First-principles data

Q: What does DFT-r2SCAN give for GaGe3Ni4 (space group Cm, monoclinic)?
A: The average vacancy-set energy is 0.91 eV.

Task: estimate the DFT-r2SCAN result for La3Ni3Sn (space group Cmcm, orthorhombic).
Answer: average vacancy-set energy 1.26 eV

Q: What does DFT-r2SCAN give for La2Cu2In (space group P4/mbm)?
A: The average vacancy-set energy is 1.38 eV.

Q: What does DFT-r2SCAN give for AlCo6Fe5 (space group Immm, orthorhombic)?
A: The average vacancy-set energy is 1.92 eV.

Q: What does DFT-r2SCAN give for FePd2Pt2 (space group I4/mmm, tetragonal)?
A: The average vacancy-set energy is 1.36 eV.

Q: What does DFT-r2SCAN give for AlSiY (space group Cmcm, orthorhombic)?
A: The average vacancy-set energy is 1.79 eV.

Task: estimate the DFT-r2SCAN result for LaPd2Si2 (space group I4/mmm, tetragonal).
Answer: average vacancy-set energy 1.68 eV